Computed values

crystal  symmetry  system  method  remark  result
BaZnB₂O₅  C2, monoclinic  -  DFT (r2SCAN)  -  elastic constant (C11) 129 GPa; elastic constant (C12) 39.7 GPa; elastic constant (C13) 53.6 GPa; elastic constant (C22) 160 GPa; elastic constant (C23) 34.0 GPa; elastic constant (C33) 59.5 GPa
Ga₄NP₂Sb  P3m1, trigonal  Sb_N⁰ defect, 32-atom host supercell, chemical potentials taken from the elemental phases  DFT (PBEsol)  doubtful  defect formation energy -0.86 eV
VWMoRu  F4̄3m, cubic  Hf_V defect, 1-in-8 replacement  rSCAN  -  density of states within about 0.4 eV of the Fermi level 0.904 states/eV per atom
Mg₂InNbO₆  R3, rhombohedral  -  DFT (r2SCAN)  -  band gap's slope at 300 K (by vibrations at a fixed lattice) -0.63 meV/K; band gap's zero point shift (by vibrations at a fixed lattice) -550 meV; band gap's shift at 300 K (by vibrations at a fixed lattice) -640 meV
Sc3Ni2Si3  Cmcm  -  DFT (r2SCAN)  -  bulk modulus 130 GPa
La₄YCu₅  P4/mmm, tetragonal  -  DFT (r2SCAN)  -  shear modulus 23.5 GPa; Young's modulus 62.3 GPa; Poisson ratio 0.33; density 6.79 g/cm³; hydrostatic bulk modulus 59.4 GPa; universal anisotropy index 0.02
NiIr₃  I4/mmm, tetragonal  -  DFT (r2SCAN)  -  shear modulus 175 GPa; Young's modulus 446 GPa; Poisson ratio 0.27; density 19.6 g/cm³; hydrostatic bulk modulus 329 GPa; universal anisotropy index 0.31
LaP5  P21/m  -  hybrid DFT (HSE06)  -  electronic permittivity 10.1; refractive index 3.18; birefringence 0.242; reflectance below the gap 0.272; electronic polarisability 23.9 Å³ per formula unit
CaZn2Ga2  I4/mmm  -  DFT (r2SCAN)  -  plasma frequency 6.38 eV; rms Fermi velocity 9.89 ×10⁵ m/s; resistivity times mean free path 12.3 ×10⁻¹⁶ Ω m²; lowest plasma frequency 6.00 eV; highest plasma frequency 7.09 eV; resistivity times mean free path along best axis 10.3 ×10⁻¹⁶ Ω m²
BeAu₂F₄  I4̄2m, tetragonal  -  optB88-vdW  doubtful: it includes the strain energy of another functional's geometry  energy of formation -1.66 eV/atom
Ba₂Mg(BO₃)₂  R3̄m, rhombohedral  -  DFT (r2SCAN)  -  bulk modulus 98 GPa
6H-perovskite Ba₃NiRu₂O₉  -  Vac_Ba⁰ defect, 4f (1/3, 2/3, z) with z = 0.09, Ba-rich chemical potentials  r2SCAN+U  -  defect formation energy 8.37 eV
TiW(110) (Fd3̄m) [bcc (110)] on Ca₃GeO(001) (Imma)  -  -  r2SCAN+rVV10  this method failed a lab check: work of separation  work of separation 1.46 J/m²
Sr2Zn2O2SeS  P3m1  Li on Zn's site, site 1c at 2/3 1/3 0.26  DD-RSH-CAM  further charges may be stable  transition level above valence band (0/-1) 0.78 eV; transition level below conduction band (0/-1) 3.22 eV
BaSrGeS₄  P2₁/m, monoclinic  Vac_Ge defect, under the most favorable growth conditions for the defect  r2SCAN+rVV10 with HSE06 band edges  By its imaginary polar vibration the perfect crystal would distort at 0 K, and these numbers are for the undistorted form  formation energy with Fermi level at valence band top (charge +2) -0.91 eV; formation energy with Fermi level at valence band top (charge +1) 0.56 eV; formation energy with Fermi level at valence band top (charge 0) 1.66 eV; formation energy with Fermi level at valence band top (charge -1) 3.91 eV; formation energy with Fermi level at valence band top (charge -2) 4.89 eV; formation energy with Fermi level at valence band top (charge -3) 7.49 eV
Imm2 Cu2SnTe3(010) on F-43m ZnS(110)  -  -  r2SCAN+rVV10 with HSE06 band edges  this method failed a lab check: a barrier's change between two metals on one substrate  electron barrier 1.49 eV; hole barrier 1.91 eV
amorphous SiO2/largely crystalline HfO2 with an oxide layer of 75% B and 25% Tm  -  -  DFT (r2SCAN)  a learned potential made the glass  threshold shift -0.228 V; added thickness 2.253 Å; energy per cation from its crystalline oxide 0.098 eV
MgSc₄Se₅  I4/m, tetragonal  -  DFT (r2SCAN)  -  states at the Fermi level per eV per atom of its element (Sc 3d) 1.16; states at the Fermi level per eV per atom of its element (Se 4p) 0.062
amorphous In14Te86  -  -  r2SCAN+rVV10  a learned potential made the glass  density 5.795 g/cm³; Young's modulus 20.149 GPa; mean coordination 2.687; mean bond length 2.866 Å; formation energy -0.029 eV/atom
VIr₄Fe₃  I4/mmm, tetragonal  -  DFT (r2SCAN)  not the ground state; doubtful  bulk modulus 244 GPa
Sr₂CaAuN  P4/mmm, tetragonal  -  r2SCAN+rVV10  -  plasma frequency 3.26 eV; rms Fermi velocity 4.61 ×10⁵ m/s; resistivity times mean free path 23.5 ×10⁻¹⁶ Ω m²; lowest plasma frequency 3.14 eV; highest plasma frequency 3.32 eV; resistivity times mean free path along best axis 23.2 ×10⁻¹⁶ Ω m²
TlErCdCl₆  P3̄1c, trigonal  -  r2SCAN+rVV10  4f levels left out  energy above hull 29 meV/atom; density 4.29 g/cm³; formation energy with spin-orbit coupling -1.920 eV/atom
Ba₃SrCa₂Tc₂O₁₂  P4̄, tetragonal  -  DFT (PBEsol)  -  volume 14.0 Å³/atom
Sc₃Rh₄Si₄  Immm, orthorhombic  -  DFT (r2SCAN)  -  elastic constant (C11) 231 GPa; elastic constant (C12) 128 GPa; elastic constant (C13) 126 GPa; elastic constant (C22) 298 GPa; elastic constant (C23) 99.5 GPa; elastic constant (C33) 309 GPa
Ba₂ZnIn₄Ge₃  P4̄m2, tetragonal  -  DFT (r2SCAN)  -  energy of formation -0.39 eV/atom
PtAu(SO₄)₂  C2/m, monoclinic  (101̄) surface plane, O termination above 3 O, from the bulk band edges  DFT (r2SCAN)  -  surface electron affinity 6.67 eV
Sc4OsCl4  C2/c  at 300 K  DFT (r2SCAN)  -  lattice thermal conductivity 2.8 W/(m K); isotopically pure lattice thermal conductivity 2.8 W/(m K); lattice thermal conductivity in 100 nm grains 2.1 W/(m K); lattice thermal diffusivity 1.6 mm²/s; isochoric heat capacity 1.76 MJ/(m³ K); heat capacity weighted anharmonic linewidth percent of frequency 1.9
Cs₂(C₆HO₄Cl₂)₂(C₆H₂O₄Cl₂)·6H₂O  P1̄, triclinic  -  r2SCAN+rVV10  -  mean Bader basin volume (Cs) 35.7 Å³; mean Bader basin volume (H) 1.6 Å³; mean Bader basin volume (C) 7.2 Å³; mean Bader basin volume (O) 16.8 Å³; mean Bader basin volume (Cl) 27.2 Å³
CsUSe2F  P21/m  -  r2SCAN+rVV10  -  mean Bader basin volume (Cs) 38.3 Å³; mean Bader basin volume (U) 20.6 Å³; mean Bader basin volume (Se) 40.4 Å³; mean Bader basin volume (F) 17.3 Å³
NaAlSbH  P6₃mc, hexagonal  -  PET-OMat-S (machine-learned potential)  -  bulk modulus 26 GPa
HgHfO₃  Pnma, orthorhombic  -  DFT (PBEsol)  -  density 11.13 g/cm³; energy above competing phases 105 meV/atom
Ca₂VN₃  Cmc2₁, orthorhombic  -  DFT (r2SCAN)  -  shear modulus 44.6 GPa; Young's modulus 118 GPa; Poisson ratio 0.32; density 3.19 g/cm³; hydrostatic bulk modulus 107 GPa; universal anisotropy index 0.85